Calculated properties

At the r²SCAN level, CaGa2Te4 [P-3m1] shows a total magnetic moment of 0.00 μB per formula unit. According to r²SCAN, B2 InPd has a total magnetic moment of 0.00 μB per formula unit. At the GGA-PBEsol level, FeRuCo6Si8 [R3] (remark: another spin order may be lower) shows a net magnetic moment of 1.64 μB/formula unit. According to r²SCAN, IrNb2Os4Ta [Pm] has a net moment m per formula unit of 0.00 μB. According to r2SCAN+rVV10, GaIn2 [I4/mcm] has a net moment m per formula unit of 0.00 μB. At the DFT-LDA level, rock-salt CrN [Fm-3m] (remark: not the ground state) shows a magnetic moment of 2.21 μB per formula unit. At the r2SCAN+U level, Cr3Li3O8Ti [R-3m] shows a total magnetic moment of 0.00 μB per formula unit. According to r²SCAN, Al2AuPr [R-3m] (remark: 4f moments left out) has a magnetic moment of 0.00 μB/formula unit. According to r2SCAN+rVV10, In3SbSe6 [P-1] has a magnetic moment of 0.00 μB per formula unit. According to r²SCAN, Ba2MgS3 [Pnma] has a net moment per formula unit of 0.00 μB. At the r²SCAN level, LiHfNiAl [F-43m] shows a magnetic moment of 0.00 μB/formula unit. At the r2SCAN+rVV10 level, Ir2S5Zn [C2/m] shows a total magnetic moment of 0.00 μB per formula unit. According to DFT-LDA, F6IrRb [R-3m] (remark: other calculations of this phase find no net moment) has a total spin moment per formula unit of 2.0 μB. At the r2SCAN0 level, BaCa23Zr4O32 [Cmmm] shows a magnetic moment of 0.00 μB/formula unit. According to r2SCAN+rVV10, NNbO3Sr2 [Cc] has a total magnetic moment per formula unit of 0.00 μB. At the r²SCAN level, NaAgF3 [Pnma] shows a magnetic moment of 0.00 μB per formula unit. According to r2SCAN+rVV10, Fe2O9Se3 [P6_3/m] (remark: in its own antiferromagnetic order) has a net magnetic moment of 0.00 μB/formula unit. At the r²SCAN level, BaSrZr2O3N2 [P4/nmm] shows a magnetic moment of 0.00 μB per formula unit. At the r²SCAN level, Y6Ni2Zn [Immm] shows a magnetic moment of 0.00 μB/formula unit. At the GGA-PBE level, AgF6Pd [P-1] shows a total spin moment per formula unit of 0.00 μB. At the r²SCAN level, fluorite-type PtGa2 [Fm-3m] shows a magnetic moment of 0.00 μB/formula unit. At the r2SCAN+U+rVV10 level, Br6CuScTl [C2] shows a net magnetic moment of 0.00 μB per formula unit. At the DFT-LDA level, MnPd [P4/mmm] shows a magnetic moment per formula unit of 0.00 μB. According to r2SCAN+D4, Al4FrLiSb2Te4 [C2] has a magnetic moment of 0.00 μB/formula unit.